DFT results

Within r2SCAN, Y5AgZn4 [No. 123] is found to have a bulk modulus of 67 GPa.